First-principles data

rhombohedral Hf₂CS (space group R3̄m) was studied in PET-MAD-S 1.6 (machine-learned potential), where its wavenumber of the lowest-lying optical phonon at the Brillouin zone centre (negative if imaginary) equals 126.7 cm⁻¹. Within r2SCAN meta-GGA, cubic Nd₃Sb₅O₁₂ (space group I4̄3m) is found to have a K/G of 1.51, a longitudinal wave speed cL of 4.45 km s⁻¹, a sound velocity vT (shear mode) of 2.64 km s⁻¹, a Debye-averaged speed of sound of 2.92 km s⁻¹, a θD of 339 K and an amorphous limit of the lattice thermal conductivity of 0.82 W/m-K. Within r2SCAN meta-GGA, TiVMo14 (space group Cmmm) is found to have an ε2^inter(3 eV) of 24 and an ε2^inter(5 eV) of 18. triclinic ZnGa₂Te₂S₂ (space group P1) was studied in r2SCAN+rVV10 and r2SCAN (remark: signs depend on the cell's orientation), where its e31 component of the piezoelectric stress tensor equals 0.00 C/m2, its e32 component of the piezoelectric stress tensor equals -0.01 C/m2, its e33 component of the piezoelectric stress tensor equals 0.00 C/m2, its e34 component of the piezoelectric stress tensor equals 0.04 C/m2, its e35 component of the piezoelectric stress tensor equals 0.07 C/m2 and its e36 component of the piezoelectric stress tensor equals -0.10 C/m2. tetragonal CsRb₂SiF₇ (space group P4/mbm) was studied in r2SCAN meta-GGA, where its average net Bader charge per Cs atom equals 0.93 e, its average net Bader charge per Rb atom equals 0.92 e, its average net Bader charge per Si atom equals 3.41 e and its average net Bader charge per F atom equals -0.88 e. NiCuTe (space group F-43m) (-3% biaxial strain in the (001) plane, other dimensions held) was studied in r2SCAN meta-GGA, where its wavenumber of the lowest-lying optical phonon at the Brillouin zone centre (negative if imaginary) equals 132.0 cm⁻¹. Y2PdAg (space group P4/mmm) (+1% biaxial strain in the (110) plane) was studied in PET-OMat-S (machine-learned potential), where its wavenumber of the lowest-lying optical phonon at the Brillouin zone centre (negative if imaginary) equals 73.03 cm⁻¹. Ag2MgSnTe4 (space group I-42m) was studied in r2SCAN + SOC, where its valence-band split-off energy equals 0.60 eV, its spin splitting of the valence band equals 0.00 meV, its spin-splitting coefficient αVB equals 0.20 eV Å, its spin splitting of the conduction band equals 0.00 meV and its spin-splitting strength α in the conduction band equals 0.08 eV Å. rhombohedral Tl₃MnCr₃Se₈ (space group R3̄m) was studied in r2SCAN meta-GGA, where its plasma frequency equals 1.41 eV, its √⟨v_F²⟩ equals 3.66 ×10⁵ m/s, its ρ0 × λ equals 94.2 ×10⁻¹⁶ Ω m², its ħω_p,min equals 1.39 eV, its largest principal plasma frequency equals 1.45 eV and its ρλ product along the best axis equals 93.7 ×10⁻¹⁶ Ω m². bcc Fe (space group Im-3m) was studied in HSE06 hybrid DFT, where its computed bandgap equals 0.00 eV. When Fe (Im-3m) is measured, the band gap is 0 eV (a metal, no gap). an orthorhombic Bi₂OS₂(1 5 0) slab (space group Cmc2₁) (terminated by a half layer of O₂S₂, with Bi beneath) was studied in r2SCAN meta-GGA, where its specific surface energy equals 0.39 J/m^2. Within r2SCAN meta-GGA, the (Hf_{Si}–C_{O}) defect complex in α-quartz SiO₂ (remark: C_O–Hf_Si(-1) has rearranged away from the named sites) is found to have a transition level ε(0/-) measured from the VBM of 3.23 eV. NaMg31Ge16 (space group I-43m) was studied in r2SCAN meta-GGA, where its magnetization M equals 0.00 Bohr magnetons per atom. trigonal HgCd₃S₂Te₂ (space group P3m1) was studied in DFT (PBEsol), where its E_form equals -0.37 eV/atom. Ag2LaYSe4 (space group P2/m) was studied in r2SCAN meta-GGA (remark: without LO-TO splitting), where its highest phonon wavenumber at q = 0 (without LO–TO splitting) equals 186 cm⁻¹. Within r2SCAN meta-GGA, Pd2Pt6Cu (space group P-6m2) is found to have a DOS(EF) of 1.12 per eV per atom. Electron transport in monoclinic SrInTaO₅ (space group C2/c) was studied in HSE06 + SOC, where its S at carrier concentration 1e+18 cm⁻³ and T = 600 K equals -489 μV/K, its S at carrier concentration 1e+19 cm⁻³ and T = 600 K equals -294 μV/K and its S at carrier concentration 1e+20 cm⁻³ and T = 600 K equals -122 μV/K. hexagonal NbB₂ was studied in PET-OMAD-S (machine-learned potential), where its E_form equals -0.78 eV/atom. In the lab, it shows a formation enthalpy of -60 kcal/mol (298 K). trigonal WV₂SiC₄ (space group P3m1) was studied in PET-OMAD-S (machine-learned potential) (remark: without LO-TO splitting), where its highest phonon wavenumber at q = 0 (without LO–TO splitting) equals 753 cm⁻¹. Within r2SCAN meta-GGA, orthorhombic BaCuZn₃ (space group Cmcm) is found to have a volume-specific absorption cross-section σ_abs/V of a small sphere in H₂O (400–700 nm) of 17 μm²/μm³ and a volume-specific absorption cross-section σ_abs/V of a small sphere in H₂O (700–1350 nm) of 4.4 μm²/μm³. Within r2SCAN meta-GGA, trigonal La₃InAl₂ (space group P3̄m1) is found to have a plasma frequency of 2.97 eV, a √⟨v_F²⟩ of 5.74 ×10⁵ m/s, a ρ0 × λ of 37.4 ×10⁻¹⁶ Ω m², a ħω_p,min of 2.54 eV, a largest principal plasma frequency of 3.16 eV and a ρλ product along the best axis of 32.0 ×10⁻¹⁶ Ω m². trigonal Nb₃TeI₇ (space group P3m1) was studied in HSE06 hybrid DFT, where its high-frequency dielectric constant equals 7.64, its refr. index equals 2.76, its Δn equals 0.371, its sub-bandgap reflectance equals 0.220 and its electronic polarizability αe equals 58.2 Å³ per formula unit. Sc2AsS (space group P63/mmc) was studied in r2SCAN meta-GGA, where its G equals 63.2 GPa, its tensile modulus equals 155 GPa, its Poisson ratio (ν) equals 0.23, its mass density equals 4.21 g/cc, its B equals 95.4 GPa and its universal elastic anisotropy index equals 0.08. Y vacancy in Y2MoO3(SeO3)3 (space group P-1) (site 2i at 0.27 0.36 0.49, in the growth that favours it most) was studied in r2SCAN with HSE06 band edges (remark: further charges may be stable), where its formation energy with the Fermi level at midgap equals 2.76 eV. CaFeSi2O6 (space group C2/c) was studied in r2SCAN+U (remark: has imaginary modes), where its phonon ω_min (imaginary modes negative) equals -191 cm⁻¹, its phonon cut-off frequency ν_max equals 1146 cm⁻¹ and its highest zone-center longitudinal optical phonon frequency equals 1122 cm⁻¹. CoPdAu2In (space group P3m1) was studied in HISS, where its magnetization M equals 0.00 Bohr magnetons per atom. Within r2SCAN meta-GGA, a rhombohedral Sr₄RhO₆(022̄1) slab (space group R3̄c) (O-terminated, with Sr₂O (out of Sr₂O₂) and O beneath, from the bulk band edges) is found to have a surface electron affinity of 2.97 eV. Within r2SCAN with HSE06 band edges, an Oᵢ center in orthorhombic Na₃AgO₂ (space group Ibam) (Δμ at the growth limit of lowest defect ΔHf) (remark: further charges may be stable) is found to have a charge-state 0 formation energy (EF at the VB maximum) of 1.69 eV, a charge-state -1 formation energy (EF at the VB maximum) of 2.63 eV and a charge-state -2 formation energy (EF at the VB maximum) of 5.11 eV. Within r2SCAN+rVV10, orthorhombic Ba₂ZnP₂ (space group Ibam) is found to have an average net Bader charge per Ba atom of 1.32 e, an average net Bader charge per Zn atom of 0.47 e and an average net Bader charge per P atom of -1.56 e. orthorhombic Sc₂PtAu (space group Amm2) was studied in r2SCAN meta-GGA, where its hyperbolic bandwidth equals 0.00 eV and its mean interband ε″ (800–2500 nm) equals 41. monoclinic BiSbI₆ (space group C2) was studied in r2SCAN+rVV10, where its electron effective mass in a direction tilted 9 degrees from the a axis equals 0.60 mₑ, its me* along b equals 0.82 mₑ and its conduction-band effective mass at 9° from the normal to the (001) plane equals 1.0 mₑ. Within PET-OMat-S (machine-learned potential), rhombohedral In₄Al₃NAs₆ (space group R3m) is found to have a bulk modulus B0 of 60 GPa.